Calculated properties

When trigonal GaSnAsO₆ [P-31c] is calculated with r2SCAN, the square root of the per-axis mean-square displacement (MSD) of Ga at 298 K is 0.059 Å, the square root of the per-axis mean-square displacement (MSD) of Sn at 298 K is 0.051 Å, the square root of the per-axis mean-square displacement (MSD) of As at 298 K is 0.050 Å and the square root of the per-axis mean-square displacement (MSD) of O at 298 K is 0.065 Å.

When tetragonal SrRuO₃ (monostrontium ruthenate) [I4/mcm] (under 4.5 GPa pressure) is calculated with HSE06, the net magnetic moment μ is 0.40 μ_B/atom. Measurements on SrRuO3 (orthorhombic) at ambient pressure find a saturation moment per atom of 0.28 μB (low temperature).

When Ge on Zr's site next to Ti on Zr's site in monoclinic ZrO2 [P21/c] is calculated with PBE0 (remark: the host may rearrange around Ge_Zr–Ti_Zr(+2)), the ε(+2/+1) − Ev is 0.73 eV.

We ran r2SCAN on ZrNbSi [P4/nmm] and found that its per-atom electron population of the occupied Zr(4d) states is 3.1, its Zr 4d-band center vs. EF (occupied states) is -1.83 eV, its per-atom electron population of the occupied Nb(4d) states is 4.3, its Nb 4d-band center vs. EF (occupied states) is -2.17 eV, its per-atom electron population of the occupied Si(3p) states is 3.0 and its Si 3p-band center vs. EF (occupied states) is -2.90 eV.

When orthorhombic ordered Cs₀.₇₅Rb₀.₂₅Sr₀.₅Ca₀.₅As [Fmm2] is calculated with SevenNet-l3i5 (machine-learned potential), the formation enthalpy is -0.82 eV per atom.

We ran r2SCAN and r2SCAN+rVV10 on trigonal ordered MoTe₁.₅Se₀.₅ [P3m1] (remark: signs depend on the cell's orientation) and found that its electronic part of the linear electro-optic coefficient r33 is 2.36 pm/V, its electronic part of the linear electro-optic coefficient r51 is 0.12 pm/V, its electronic part of the linear electro-optic coefficient r13 is 0.05 pm/V and its electronic part of the linear electro-optic coefficient r22 is 0.08 pm/V.

We ran r2SCAN+rVV10 on Hg(IO3)2 [P21] (remark: without LO-TO splitting) and found that its highest-frequency Γ mode without LO–TO splitting is 790 1/cm.

We ran r2SCAN on monoclinic copper magnesium scandium sulfide (CuMgScS₃) [P2₁/m] and found that its average partial charge on copper by Bader partitioning is 0.34 e, its average partial charge on magnesium by Bader partitioning is 1.72 e, its average partial charge on scandium by Bader partitioning is 1.84 e and its average partial charge on sulfur by Bader partitioning is -1.30 e.